Simulation summary

CdMgTe2 in Amm2 | r2SCAN | cell volume 559.2 Å³ | number of formula units Z 4
SnGe in Pmma | PBEsol | cell volume 114.5 Å³ | number of formula units Z 2 | volume per atom 28.62 Å³
trilead bis(orthophosphate) in C2 | PBE | cell volume 405.1 Å³ | number of atoms in the cell 26
Al2BGaN4 in Cm | PBEsol | cell volume 152.2 Å³ | number of atoms in the cell 16
CO2Si2 in I-4m2 | LDA | cell volume 103.3 Å³ | number of atoms in the cell 10 | volume per atom 10.33 Å³
HfMoCo2Si4 in Pmmm | PBEsol | cell volume 104.2 Å³ | number of atoms in the cell 8
TaNbC2 in P-6m2 | r2SCAN | cell volume 44.69 Å³ | number of formula units Z 1
PbSbO2I in I4mm | rev-vdW-DF2 | cell volume (10 atoms) 215.2 Å³
Al3As2BSb2 in Amm2 | r²SCAN+D3(BJ) | cell volume 369.7 Å³ | number of atoms in the cell 16
willemite-II trisilicon tetranitride | PET-MAD-S 1.6+D3(BJ) (machine-learned potential) | cell volume 265.4 Å³ | number of formula units Z 4
Mn2RhPt in P4/mmm | r2SCAN | cell volume 56.84 Å³ | number of formula units Z 1
Ga7AlSb8 in P-4m2 | PBEsol | cell volume 457.7 Å³ | number of formula units Z 1 | volume per atom 28.61 Å³
As3In5S3 in Pmm2 | r²SCAN+rVV10 | cell volume (11 atoms) 307.8 Å³ | volume per atom 27.98 Å³
Au2Ni in I4/mmm | r2SCAN | cell volume (Z = 2) 91.04 Å³
Bi2InO6Ti in Amm2 | PBEsol | cell volume 285.8 Å³ | number of atoms in the cell 20
1T-TiTe2 in P-3m1 | r2SCAN | cell volume (Z = 1) 86.46 Å³